Computed values

## Al4N2SbP [Pm, monoclinic]
MACE-MPA-0 (machine-learned potential) results
cell volume: 130.8 Å³
number of atoms in the cell: 8

## ZrSnSe4 [C2/m]
r2SCAN+D3(BJ) results
cell volume: 313.6 Å³
number of formula units Z: 2

## Te2SeO7 [P-1]
r2SCAN+D4 results
unit cell volume (20 atoms): 317.6 Å³

## Ta2NbSi6 (tantalum niobium silicide) [C222, orthorhombic]
PBE results
conventional cell volume (Z = 2): 264.3 Å³

## Sr3PaO6 [R-3]
r2SCAN results
unit cell volume (hexagonal axes): 1076 Å³
number of formula units Z: 6
volume per atom: 17.93 Å³

## Gd3WB6Si [Cmcm, orthorhombic]
PBE+U results
volume of the unit cell: 572.4 Å³
number of atoms in the cell: 44
volume per atom: 13.01 Å³

## CaZrSeO6 [P312, trigonal]
r2SCAN results
unit-cell volume: 116.4 Å³
number of formula units Z: 1

## TiNb3S6 [P6322]
r2SCAN results
volume of the conventional unit cell: 364.2 Å³
number of formula units Z: 2

## Ta2WS4Se2 [P3m1, trigonal]
HSE06+D3(BJ) results
unit cell volume (Z = 1): 171.3 Å³

## LaBiO2S [I4mm, tetragonal]
SCAN+rVV10 results
unit cell volume: 183.9 Å³
number of atoms in the cell: 10

## CuSe3Br [Pmna, orthorhombic]
PBE0 results
volume of the conventional unit cell: 536.8 Å³
number of formula units Z: 4

## Sn2CTe6 [C222, orthorhombic]
PBEsol+D3(BJ) results
remark: doubtful: it relaxed to a cell whose proportions differ from the given one's by over 8%
volume of the unit cell (Z = 2): 735.9 Å³